Simulation summary

the Boltzmann equation for a metal (on r2SCAN's electron-phonon coupling, with PBEsol's spin-orbit correction) predicts that Sc3PtAl3Ge2 (space group P-62m, No. 189) has an electron MFP at room temperature (r²SCAN, incl. SOC correction if any) of 4.3 nm, a phonon contribution to the electrical resistivity at room temperature at the r2SCAN level, with any spin-orbit coupling (SOC) correction included of 60.12 uOhm cm, a 300 K resistivity of 8-nm-wide square nanowires from r2SCAN, corrected for spin-orbit interaction where applicable of 70.8 uOhm cm, an electron Drude lifetime τ_D at room temperature from r2SCAN, with spin–orbit correction if any of 8.4 fs, a resistivity anisotropy ρ_max/ρ_min of 1.61 and a smallest principal value of the phonon-limited resistivity tensor at room temperature of 52.50 uOhm cm.